Within DFT-r2SCAN, Cs2H6TeO6Cl2 (space group P2_1/c) is found to have a stiffness coefficient c44 of 8.7 GPa, a stiffness coefficient c55 of 8.7 GPa, a stiffness coefficient c66 of 10.5 GPa, a stiffness coefficient c15 of -2.1 GPa, a stiffness coefficient c25 of 4.1 GPa and a stiffness coefficient c35 of 0.1 GPa.